At the r²SCAN level, orthorhombic Mo2Nb3 (Fmmm) shows a cell volume V (20 atoms) of 338.6 Å³. According to Tersoff (force field), cubic ZnO (zinc oxide) (F-43m) has a cell volume V (Z = 4) of 94.35 Å³ and a volume per atom of 11.79 Å³.